{"formula": "NbOF3", "sg": "Cmcm, No. 63", "case": "point defect Nb_i", "xc": "r2SCAN+rVV10 with HSE06 band edges", "remark": "further charges may be stable", "transition level above valence band (+5/+4) [eV]": 3.10}
{"formula": "Sc5MgRh6", "sg": "Immm", "xc": "r2SCAN", "reflectance (450 nm) [%]": 32, "reflectance (550 nm) [%]": 48, "reflectance (633 nm) [%]": 60, "reflectance (650 nm) [%]": 62}
{"formula": "Sc3Cu", "sg": "Immm", "xc": "r2SCAN", "resistivity times mean free path along worst axis [×10⁻¹⁶ Ω m²]": 17.2}
{"formula": "Al4TiO8", "sg": "C2/m, No. 12", "case": "point defect Al_Ti", "xc": "r2SCAN with HSE06 band edges", "remark": "further charges may be stable", "emission width at 300 K (electron capture at charge 0) [eV]": 0.78}
{"formula": "Y4RhZn3", "sg": "P4/mmm, No. 123", "xc": "r2SCAN", "resistivity times mean free path along worst axis [×10⁻¹⁶ Ω m²]": 18.9}
{"formula": "Mg3In2Se6", "sg": "R3, No. 146", "xc": "r2SCAN", "electronic permittivity by r2SCAN": 5.33}
{"formula": "ordered Ga1.5Al0.5O3", "sg": "R-3, No. 148", "case": "point defect Mg_Ga, on the 6c site with fractional coordinates (0, 0, 0.18)", "xc": "r2SCAN with HSE06 band edges", "zero phonon line (electron capture at charge 0) [eV]": 3.98, "relaxation energy (electron capture at charge 0) [eV]": 1.44, "mean phonon energy (electron capture at charge 0) [meV]": 60, "lower bound on the Huang Rhys factor (electron capture at charge 0)": 24.0, "classical barrier to nonradiative capture (electron capture at charge 0) [eV]": 1.13, "emission peak if radiative (electron capture at charge 0) [eV]": 2.54}
{"formula": "Zr5Ni4Al", "sg": "P4/m, No. 83", "case": "(121) face, spin-restricted", "xc": "r2SCAN", "surface energy [J/m²]": 1.94}
{"formula": "As2Te3", "sg": "P-3c1, No. 165", "xc": "r2SCAN+rVV10", "barrier to sliding [meV/Å²]": 2.15}
{"formula": "cubic K2PtCl6(111) on a cubic Cs2TeBr6(111) substrate", "xc": "r2SCAN+rVV10 with HSE06 band edges", "valence offset (film less substrate) [eV]": -1.23, "conduction offset (film less substrate) [eV]": -0.741}
{"formula": "Ga2TiS5", "sg": "Pmma, No. 51", "case": "spin-restricted", "xc": "r2SCAN+rVV10", "density [g/cm³]": 3.25, "cohesive energy [eV/atom]": 4.29}
{"formula": "Li2GaVO4", "sg": "P-1, No. 2", "xc": "r2SCAN+U", "electron mass (at 3° from [011]) [m_e]": 3.0, "electron mass (at 20° from [1−11]) [m_e]": 4.9, "electron mass (at 19° from the normal to the bc plane) [m_e]": 9.9}